{"formula": "tetragonal Hf4SiGe3S4", "sg": "I-42m, no. 121", "xc": "PET-OMAD-S (machine-learned potential)", "E_form [eV atom⁻¹]": -1.20}